Calculated properties

Ca5Au (space group Pnma)
functional: r2SCAN
E_above_hull: 2 meV atom⁻¹
atomisation energy per atom: 2.64 eV atom⁻¹
density of states at the Fermi level: 0.99 per eV per atom
unrenormalized Sommerfeld coefficient γ_0: 13.98 mJ/(mol K²)
volumetric mass density: 3.00 g/cm^3
formation energy per atom including spin-orbit coupling: -0.341 eV atom⁻¹

HfZrMo (space group I4mm)
functional: r2SCAN
E_above_hull: 119 meV atom⁻¹
atomisation energy per atom: 5.87 eV atom⁻¹
density of states at the Fermi level: 1.08 per eV per atom
unrenormalized Sommerfeld coefficient γ_0: 7.68 mJ/(mol K²)
volumetric mass density: 10.03 g/cm^3
formation energy per atom including spin-orbit coupling: 0.018 eV atom⁻¹

VCrB4 (space group P6/mmm)
functional: r2SCAN
E_above_hull: 0.0 meV atom⁻¹
atomisation energy per atom: 6.05 eV atom⁻¹
density of states at the Fermi level: 0.32 per eV per atom
unrenormalized Sommerfeld coefficient γ_0: 4.56 mJ/(mol K²)
volumetric mass density: 5.15 g/cm^3

Ba2CaMg (space group Imm2)
functional: r2SCAN
E_above_hull: 50 meV atom⁻¹
atomisation energy per atom: 1.97 eV atom⁻¹
density of states at the Fermi level: 0.77 per eV per atom
unrenormalized Sommerfeld coefficient γ_0: 7.24 mJ/(mol K²)
volumetric mass density: 2.93 g/cm^3

Pd6In2Te (space group P-62m)
functional: r2SCAN
E_above_hull: 65 meV atom⁻¹
atomisation energy per atom: 3.96 eV atom⁻¹
density of states at the Fermi level: 0.22 per eV per atom
unrenormalized Sommerfeld coefficient γ_0: 4.77 mJ/(mol K²)
volumetric mass density: 10.6 g/cm^3
formation energy per atom including spin-orbit coupling: -0.434 eV atom⁻¹

Fe2Rh9Zn (space group P4/mmm)
functional: r2SCAN
E_above_hull: 61 meV atom⁻¹
atomisation energy per atom: 5.10 eV atom⁻¹
density of states at the Fermi level: 0.88 per eV per atom
unrenormalized Sommerfeld coefficient γ_0: 25.0 mJ/(mol K²)
volumetric mass density: 11.28 g/cm^3

La2Ge3 (space group P-1)
functional: r2SCAN
E_above_hull: 14 meV atom⁻¹
atomisation energy per atom: 4.76 eV atom⁻¹
density of states at the Fermi level: 0.43 per eV per atom
unrenormalized Sommerfeld coefficient γ_0: 5.10 mJ/(mol K²)
volumetric mass density: 6.53 g/cm^3

CaYPd2Al4 (space group Amm2)
functional: r2SCAN
E_above_hull: 12 meV atom⁻¹
atomisation energy per atom: 4.36 eV atom⁻¹
density of states at the Fermi level: 0.46 per eV per atom
unrenormalized Sommerfeld coefficient γ_0: 8.72 mJ/(mol K²)
volumetric mass density: 4.81 g/cm^3